First-principles data

1. SbP5O14 (Pnma, #62), point defect Sn_Sb: r²SCAN with HSE06 band edges number of unpaired electrons in the +1 charge state 0.00, number of unpaired electrons in the 0 charge state 1, number of unpaired electrons in the -1 charge state 0.00
2. TlPt2Se3 (P-3m1), F on Se's site: r²SCAN with HSE06 band edges number of unpaired electrons in the +1 charge state 0.00, number of unpaired electrons in the 0 charge state 1, number of unpaired electrons in the -1 charge state 0.00
3. monoclinic HfMo2O8 (C2/c, #15), point defect C_O, 8f site, fractional coordinates 0.15, 0.16, 0.94: r²SCAN with HSE06 band edges (remark: further charges may be stable) number of unpaired electrons in the +4 charge state 0.00, number of unpaired electrons in the +3 charge state 1, number of unpaired electrons in the +2 charge state 0.00, number of unpaired electrons in the +1 charge state 1, number of unpaired electrons in the 0 charge state 0.00
4. Ti3W(PO4)6 (R3, #146), point defect Al_Ti, position 3a, x/a = 0, y/b = 0, z/c = 0: r²SCAN with HSE06 band edges (remark: further charges may be stable) number of unpaired electrons in the 0 charge state 1, number of unpaired electrons in the -1 charge state 0.00
5. BiInS3 (P21/m, #11), point defect S_In: r²SCAN+rVV10 with HSE06 band edges number of unpaired electrons in the +1 charge state 0.00, number of unpaired electrons in the 0 charge state 1, number of unpaired electrons in the -1 charge state 0.00
6. Lu2WO6 (P212121, #19), point defect W_Lu, position 4a, x/a = 0.01, y/b = 0.1, z/c = 0.47: r²SCAN with HSE06 band edges (remark: further charges may be stable) number of unpaired electrons in the +3 charge state 0.00, number of unpaired electrons in the +2 charge state 1, number of unpaired electrons in the 0 charge state 1, number of unpaired electrons in the -2 charge state 1, number of unpaired electrons in the -3 charge state 0.00
7. α-BaSn(PO4)2, point defect K_Ba: r²SCAN with HSE06 band edges (remark: further charges may be stable) number of unpaired electrons in the 0 charge state 1, number of unpaired electrons in the -1 charge state 0.00
8. wurtzite BeO, point defect N_O: r²SCAN with HSE06 band edges number of unpaired electrons in the +3 charge state 0.00, number of unpaired electrons in the +1 charge state 2, number of unpaired electrons in the 0 charge state 1, number of unpaired electrons in the -1 charge state 0.00
9. FeSe2 (Pa-3, #205), point defect Br_Se: r²SCAN with HSE06 band edges number of unpaired electrons in the +1 charge state 0.00, number of unpaired electrons in the 0 charge state 1
10. B-Ta2O5, point defect Pt_Ta: r²SCAN with HSE06 band edges number of unpaired electrons in the +2 charge state 3, number of unpaired electrons in the +1 charge state 2, number of unpaired electrons in the 0 charge state 1, number of unpaired electrons in the -1 charge state 0.00, number of unpaired electrons in the -2 charge state 1, number of unpaired electrons in the -3 charge state 0.00
11. natrotantite (Na2Ta4O11), point defect O_i: r²SCAN with HSE06 band edges (remark: further charges may be stable) number of unpaired electrons in the +3 charge state 1, number of unpaired electrons in the +2 charge state 0.00, number of unpaired electrons in the +1 charge state 1, number of unpaired electrons in the 0 charge state 0.00, number of unpaired electrons in the -2 charge state 0.00
12. CaZn2As2 (P-3m1, #164), point defect Zn_Ca: r²SCAN with HSE06 band edges number of unpaired electrons in the 0 charge state 0.00, number of unpaired electrons in the -1 charge state 1